Computed values

DFT-PBEsol gives FeGaAl (I4mm) a conventional cell volume of 74.91 Å³ and a number of formula units Z of 2.
DFT (LDA) predicts that ordered Sn$_{0.2}$Si$_{0.8}$C (R3m) has a unit cell volume (hexagonal axes, 30 atoms) of 332.1 Å³.
MACE-MPA-0 (machine-learned potential) predicts that LaCuZn$_{2}$ (R3m) has a unit cell volume (hexagonal axes, 12 atoms) of 247.6 Å³ and a volume per atom of 20.64 Å³.
PET-OMAD-S (machine-learned potential) gives ordered Zr$_{1.5}$Ti$_{1.5}$Sn (Pm) a unit cell volume of 156.9 Å³, a number of atoms in the cell of 8 and a volume per atom of 19.61 Å³.
DFT-PBEsol predicts that Ni$_{2}$PbO$_{4}$ (Fd$\bar{3}$m) (remark: doubtful) has a volume of the conventional unit cell of 650.6 Å³ and a number of atoms in the cell of 56.
DFT-PBEsol predicts that TaCr$_{2}$C$_{2}$ (R$\bar{3}$m) has a unit cell volume (hexagonal axes, 15 atoms) of 154.6 Å³.
MACE-MPA-0 (machine-learned potential) gives TaMoNi$_{12}$Ga$_{2}$ (I4/mmm) a volume of the conventional unit cell (32 atoms) of 375.7 Å³.
vdW-DF2 gives Pt$_{3}$RhAl$_{4}$ (R3) a unit cell volume (hexagonal axes) of 382.4 Å³, a number of formula units Z of 3 and a volume per atom of 15.93 Å³.
WC gives half-Heusler niobium iron antimonide a cell volume V (Z = 4) of 205.3 Å³.
SevenNet-l3i5 (machine-learned potential) gives Mg2PCl (P3m1) a cell volume V (4 atoms) of 86.10 Å³.
DFT-r2SCAN predicts that GaAlPSb (P3m1) has a volume of the unit cell of 97.80 Å³, a number of formula units Z of 1 and a volume per atom of 24.45 Å³.
MACE-MPA-0+D3(BJ) (machine-learned potential) gives Mo$_{3}$SSe$_{3}$Te$_{2}$ (Cm) a unit-cell volume of 387.4 Å³ and a number of atoms in the cell of 18.
MACE-MPA-0 (machine-learned potential) gives SrBe$_{3}$O$_{4}$ (P$\bar{6}$2c) a unit cell volume of 166.9 Å³ and a number of atoms in the cell of 16.
DFT-PBEsol gives ZnTaVO$_{6}$ (P1) a unit-cell volume of 128.0 Å³, a number of atoms in the cell of 9 and a volume per atom of 14.23 Å³.
r2SCAN+U predicts that Mn11Fe(PO4)12 (Pm) has a conventional cell volume of 828.7 Å³ and a number of formula units Z of 1.
DFT-r2SCAN predicts that Cr$_{4}$MnFe$_{2}$ (I4/mmm) has a unit cell volume (14 atoms) of 180.3 Å³.
optB88-vdW gives IrRuO$_{4}$ (Cmmm) a cell volume V (Z = 2) of 129.3 Å³.
PET-OMat-S (machine-learned potential) gives Cd4SSeTe2 (Pm) a conventional cell volume of 256.3 Å³, a number of atoms in the cell of 8 and a volume per atom of 32.04 Å³.
DFT-r2SCAN predicts that Cu$_{2}$In (Fd$\bar{3}$m) has a cell volume V (24 atoms) of 351.3 Å³.
r2SCAN+U gives NaLi$_{2}$CoF$_{6}$ (R3) a cell volume (hexagonal axes) of 319.5 Å³ and a number of formula units Z of 3.
DFT-r2SCAN gives TcAl$_{4}$ (Cm) a volume of the conventional unit cell (30 atoms) of 453.6 Å³.
PET-OMat-S (machine-learned potential) gives Pb2ZnSTe2 (P3m1) a cell volume of 216.1 Å³ and a number of formula units Z of 1.
DFT-PBE gives In$_{2}$AlP$_{2}$Sb (I4mm) a volume of the conventional unit cell of 284.3 Å³, a number of atoms in the cell of 12 and a volume per atom of 23.69 Å³.
DFT-r2SCAN gives Mo$_{2}$Zn (P$\bar{3}$m1) a volume of the unit cell (Z = 1) of 45.30 Å³ and a volume per atom of 15.10 Å³.